At the PBEsol level, Ag2BaFeV2O8 [P-3m1, #164] shows a conventional cell volume of 185.7 Å³ and a number of formula units Z of 1.
According to r2SCAN, MgTiPd2 [Fm-3m] has a conventional cell volume of 250.2 Å³, a number of formula units Z of 4 and a volume per atom of 15.64 Å³.
According to PET-OMat-S+D3(BJ) (machine-learned potential), SnSSe [Cm, #8] has a conventional cell volume (Z = 6) of 438.5 Å³ and a volume per atom of 24.36 Å³.
At the MACE-MPA-0 (machine-learned potential) level, FeCo4ZnO8 [R3m, #160] shows a conventional cell volume (hexagonal axes, Z = 3) of 435.6 Å³.
At the r2SCAN+U level, Mn2P2O7 [P21/c] shows a conventional cell volume (Z = 2) of 251.9 Å³.
At the r2SCAN level, Hf6V2Ge [Amm2] shows a conventional cell volume of 1070 Å³ and a number of atoms in the cell of 54.
According to r2SCAN, Sc2Co2Al [Immm, #71] has a conventional cell volume (Z = 2) of 158.9 Å³.
At the HSE06 level, Cs23Ti12O35 [P1, #1] shows a conventional cell volume (Z = 1) of 1668 Å³.
At the PBE0 level, AgNbMoO6 [P2_1, #4] shows a conventional cell volume (18 atoms) of 232.4 Å³.
According to PBE, NbRuC [P-62m, #189] has a conventional cell volume of 106.4 Å³, a number of atoms in the cell of 9 and a volume per atom of 11.82 Å³.
At the PET-MAD-S 1.6 (machine-learned potential) level, NaSnF2Cl [P2_1/m, #11] shows a conventional cell volume (10 atoms) of 191.7 Å³.
According to r2SCAN, zinc orthovanadate [R-3m, #166] has a conventional cell volume (hexagonal axes) of 430.1 Å³ and a number of formula units Z of 3.
According to r2SCAN+D4, Si2H6ClF [Pc] has a conventional cell volume (Z = 2) of 290.4 Å³.
At the HISS level, Heusler FeCo2Ge [Fm-3m] shows a conventional cell volume (16 atoms) of 185.2 Å³ and a volume per atom of 11.57 Å³.
According to PBE, MoGe2 [Pnma] has a conventional cell volume (12 atoms) of 192.0 Å³.
At the r2SCAN+D3(BJ) level, Sr3Bi2Te6 [R-3m, #166] shows a conventional cell volume (hexagonal axes) of 1191 Å³ and a number of formula units Z of 3.